Calculated properties

We ran AMSET without the carriers' screening of phonons (r2SCAN's bands fitted to HSE06's, with spin-orbit coupling) on AuInSiTe4 (space group C2, monoclinic) and found that its n-type carrier mobility at 900 K computed with AMSET is 36 cm² V⁻¹ s⁻¹, its AMSET power factor at 900 K and optimal electron doping is 8.7 μW/(cm K²), its S (AMSET, n_e = 10¹⁹ cm⁻³, T = 900 K) is -322 uV/K, its zT_max (n-type, 900 K, assumed κ_lat) is 0.57, its μ_e (AMSET, 900 K, second-best axis) is 36 cm² V⁻¹ s⁻¹ and its polar optical phonon scattering rate of electrons in the pure crystal at 900 K is 110.3 per ps.